{"compound": "Sr2PO3N", "space_group": "Pnma", "system": "fluorine-on-oxygen substitution (FO), 4c site (0.5, 0.25, 0.57), most favorable growth conditions for this defect", "method": "r²SCAN with HSE06 band edges", "formation energy with the Fermi level at midgap [eV]": 1.83}
{"compound": "Ag2Al2Te3S", "space_group": "C2", "system": "Te vacancy, site 2a at 0 0.7 0, in the growth that favours it most", "method": "r²SCAN+rVV10 with HSE06 band edges", "formation energy with the Fermi level at midgap [eV]": 2.21}
{"compound": "TaHoO4", "space_group": "C2/c", "system": "cobalt-on-tantalum substitution (CoTa), growth conditions most conducive to defect formation", "method": "r²SCAN with HSE06 band edges", "formation energy with the Fermi level at midgap [eV]": 0.65}
{"compound": "β-TeO2", "system": "lithium at an interstitial site (Li(i)), growth conditions most conducive to defect formation", "method": "r²SCAN+rVV10 with HSE06 band edges", "remark": "further charges may be stable", "formation energy with the Fermi level at midgap [eV]": 0.41}
{"compound": "olivine-type Mg2SiSe4", "system": "magnesium-on-silicon antisite (MgSi), growth conditions most conducive to defect formation", "method": "r²SCAN with HSE06 band edges", "formation energy with the Fermi level at midgap [eV]": 0.92}
{"compound": "diamond cubic Si", "space_group": "Fd-3m", "system": "Sn on Si's site, in the growth that favours it most", "method": "r²SCAN with HSE06 band edges", "formation energy with the Fermi level at midgap [eV]": 0.66}
{"compound": "monoclinic SiAs", "space_group": "C2/m", "system": "interstitial H, in the growth that favours it most", "method": "r²SCAN+rVV10 with HSE06 band edges", "formation energy with the Fermi level at midgap [eV]": 1.71}
{"compound": "β-B2O3", "system": "vacancy on the boron sublattice (VB), growth conditions most conducive to defect formation", "method": "r²SCAN with HSE06 band edges", "formation energy with the Fermi level at midgap [eV]": -0.32}
{"compound": "Al2Se3", "space_group": "Cc", "system": "selenium self-interstitial (Se(i)), growth conditions most conducive to defect formation", "method": "r²SCAN+rVV10 with HSE06 band edges", "formation energy with the Fermi level at midgap [eV]": 1.33}
{"compound": "Sr6SnO8", "space_group": "Fm-3m", "system": "La on Sr's site, in the growth that favours it most", "method": "r²SCAN with HSE06 band edges", "remark": "further charges may be stable", "formation energy with the Fermi level at midgap [eV]": -0.69}
{"compound": "Zn2GeSiP4", "space_group": "I-4", "system": "arsenic-on-silicon substitution (AsSi), growth conditions most conducive to defect formation", "method": "r²SCAN with HSE06 band edges", "formation energy with the Fermi level at midgap [eV]": 1.10}
{"compound": "CaAl4S7", "space_group": "Pmn21", "system": "S vacancy, site 4b at 0.12 0.31 0.31, in the growth that favours it most", "method": "r²SCAN with HSE06 band edges", "remark": "further charges may be stable", "formation energy with the Fermi level at midgap [eV]": 1.16}
{"compound": "ZnSr2P2", "space_group": "Ibam", "system": "phosphorus self-interstitial (P(i)), growth conditions most conducive to defect formation", "method": "r²SCAN+rVV10 with HSE06 band edges", "formation energy with the Fermi level at midgap [eV]": 1.77}
{"compound": "CdSiP2 chalcopyrite", "system": "indium-on-cadmium substitution (InCd), growth conditions most conducive to defect formation", "method": "r²SCAN with HSE06 band edges", "formation energy with the Fermi level at midgap [eV]": 0.01}
{"compound": "LiGeSe2", "space_group": "P-1", "system": "chlorine-on-selenium substitution (ClSe), Wyckoff position 2i (0.26, 0.66, 0.07), at the chemical potential limit that most favours the defect", "method": "r²SCAN with HSE06 band edges", "remark": "further charges may be stable", "formation energy with the Fermi level at midgap [eV]": 0.85}
{"compound": "Y4N2S3", "space_group": "Pnnm", "system": "sulfur self-interstitial (S(i)), growth conditions most conducive to defect formation", "method": "r²SCAN with HSE06 band edges", "remark": "further charges may be stable", "formation energy with the Fermi level at midgap [eV]": 3.02}
{"compound": "Sr3P14", "space_group": "P2_1/c", "system": "vacancy on the strontium sublattice (VSr), site 4e, (x, y, z) = (0.2, 0.16, 0.39), μ limit with the lowest defect E_form", "method": "r²SCAN with HSE06 band edges", "remark": "further charges may be stable", "formation energy with the Fermi level at midgap [eV]": 1.66}
{"compound": "Cd4MgTe5", "space_group": "R3m", "system": "hydrogen at an interstitial site (H(i)), growth conditions most conducive to defect formation", "method": "r²SCAN+rVV10 with HSE06 band edges", "formation energy with the Fermi level at midgap [eV]": 1.92}
{"compound": "Ca2Ge7O16", "space_group": "P-4b2", "system": "nitrogen-on-oxygen substitution (NO), Wyckoff position 8i (0.07, 0.86, 0.34), at the chemical potential limit that most favours the defect", "method": "r²SCAN with HSE06 band edges", "formation energy with the Fermi level at midgap [eV]": 2.79}